When OsPt₂Sc₈ (C2/m) is calculated with DFT (r2SCAN), the unit-cell volume is 451.2 Å³ and the number of formula units Z is 2. We ran DFT (PBEsol) on ilmenite NaNbO₃ and found that its volume of the conventional unit cell (hexagonal axes, 30 atoms) is 384.0 Å³.